DFT results

## Nb₃Co₃Be₂P (P6̄2m, No. 189)
r2SCAN meta-GGA results
density: 7.66 g/cm³
energy above competing phases: 19 meV/atom
cohesive energy: 5.34 eV/atom
states at Fermi level: 0.64 per eV per atom

## antifluorite Li₂S, -1.2% isotropic strain within the (111) plane
GLLB-SC results
hole mass (harmonic mean over directions): 0.829 m_e

## V2(PO4)2F3 (I4mm)
r²SCAN+U results
largest atomic moment: 0.72 μB
magnetisation: 0.05 T
lead of parallel spins over the best other order: 49 meV per magnetic atom

## CsCrCl₂F (Cc, No. 9)
r²SCAN+U+rVV10 results
largest altermagnetic splitting: 0.19 eV
mean altermagnetic splitting: 0.032 eV
lead of the best altermagnetic order over the best other: 6.9 meV per magnetic atom

## half-Heusler LiAlSi
MACE-MPA-0 (machine-learned potential) results
lowest optical phonon at the zone centre (negative if imaginary): 308.6 cm⁻¹

## FeB₄, (010)-oriented film, ~8 Å thick, outermost B replaced by Ga
DFT (PBE) results
density of states within about 0.2 eV of the Fermi level: 0.238 states/eV per atom
spin polarisation near the Fermi level: -6.86 %
largest spin moment on one atom: 0.717 μB

## α-BiB₃O₆
r²SCAN+D4 results
density: 5.10 g/cm³
energy above competing phases: 27 meV/atom
measured: density 4.8969 g/cm³ (single crystal)

## HfVSe₄ (P2/m, No. 10), 2D sheet, 1-layer slab
PBE+D3(BJ) results
cleavage energy: 0.53 J/m²